Calculated properties

According to r2SCAN+rVV10, NiBr₂ in R3̄m has a volume of the unit cell (hexagonal axes) of 210.6 Å³ and a number of atoms in the cell of 9. According to r²SCAN, sillimanite (Al₂SiO₅) has a volume of the unit cell of 332.2 Å³ and a number of formula units Z of 4. At the PBE+D3(BJ) level, HfSeS in P-3m1 shows a volume of the unit cell (Z = 4) of 274.1 Å³. According to GGA-PBEsol, W₂Ru₅Cu in Amm2 has a volume of the unit cell (16 atoms) of 218.3 Å³. At the r²SCAN level, TlMn2Cl6 in Pc shows a volume of the unit cell (Z = 2) of 456.8 Å³. At the mBEEF level, scheelite-type HfSiO₄ shows a volume of the unit cell (24 atoms) of 230.4 Å³. According to GGA-PBEsol, LiScIr₄Si₄ in P4/mmm has a volume of the unit cell of 155.5 Å³, a number of atoms in the cell of 10 and a volume per atom of 15.55 Å³. According to AM05, La₂NSeF in C2/m has a volume of the unit cell (20 atoms) of 438.5 Å³. According to MACE-MPA-0 (machine-learned potential), Zn₂HfSnO₆ in P2₁/c has a volume of the unit cell (20 atoms) of 230.0 Å³. According to rev-vdW-DF2, MnWO₄ in P2/c has a volume of the unit cell (Z = 2) of 135.7 Å³. According to r²SCAN, SrLaAgSeTe₂ in Cmcm has a volume of the unit cell (24 atoms) of 744.4 Å³. At the PET-OMat-S (machine-learned potential) level, Sn₂Pb₅Si in R3m shows a volume of the unit cell (hexagonal axes) of 925.2 Å³ and a number of atoms in the cell of 24. According to r2SCAN+D3(BJ)-ATM, InSbS₂Se in P2₁/m has a volume of the unit cell of 266.2 Å³ and a number of atoms in the cell of 10. According to r2SCAN+rVV10, AgRe4O8F13 in C2 has a volume of the unit cell of 680.7 Å³ and a number of atoms in the cell of 52. According to r²SCAN, Cs₂Ba₄Sc₂₀Hf₂Ge₆N₁₇ in I4/mmm has a volume of the unit cell (102 atoms) of 1814 Å³. According to Stillinger-Weber (force field), Hg₃ZnS₂Te₂ in Pmm2 has a volume of the unit cell (8 atoms) of 221.3 Å³ and a volume per atom of 27.66 Å³. At the r²SCAN level, SrAgGa₂Si in Imm2 shows a volume of the unit cell of 204.9 Å³ and a number of formula units Z of 2. According to TM, CaAuP in Amm2 has a volume of the unit cell (Z = 2) of 123.2 Å³. At the HSE06 level, TaAsO₅ in P4/nmm shows a volume of the unit cell of 179.2 Å³ and a number of formula units Z of 2. At the r²SCAN level, Ba₂CaSeO₆ in Fm3̄m shows a volume of the unit cell of 552.0 Å³ and a number of atoms in the cell of 40. According to r²SCAN, LaPt₅ in P6/mmm has a volume of the unit cell of 112.0 Å³ and a number of atoms in the cell of 6. At the LAK level, RbInGeBr6 in P312 (remark: doubtful: it relaxed to a cell whose proportions differ from the given one's by over 8%) shows a volume of the unit cell of 329.8 Å³ and a number of formula units Z of 1. At the optB86b-vdW level, CaLuGaSi in Amm2 shows a volume of the unit cell of 178.9 Å³ and a number of formula units Z of 2. At the GGA-PBEsol level, GeSiO₄ in P2₁/c shows a volume of the unit cell of 103.5 Å³ and a number of atoms in the cell of 12. At the SevenNet-l3i5 (machine-learned potential) level, ScAlSb₂ in P4/mmm shows a volume of the unit cell of 101.1 Å³ and a number of formula units Z of 1. At the GGA-PBE level, EuH₂ in Pnma shows a volume of the unit cell (12 atoms) of 159.1 Å³. According to OFR2, BaLa₂HfO₆ in R3 has a volume of the unit cell (hexagonal axes) of 493.6 Å³, a number of formula units Z of 3 and a volume per atom of 16.45 Å³. According to HSE06, Zr₂VRh in P4/mmm has a volume of the unit cell (4 atoms) of 70.44 Å³ and a volume per atom of 17.61 Å³. According to r2SCAN-L, L10 FePt has a volume of the unit cell (Z = 1) of 28.06 Å³. At the r²SCAN level, ZnAl₂O₄ spinel in Fd3̄m shows a volume of the unit cell of 527.5 Å³, a number of formula units Z of 8 and a volume per atom of 9.420 Å³. According to r²SCAN, BeCdPb2As4 in I-4 has a volume of the unit cell (16 atoms) of 424.4 Å³. At the r²SCAN level, Ba₃O₂Br in P3̄m1 shows a volume of the unit cell (Z = 1) of 151.5 Å³.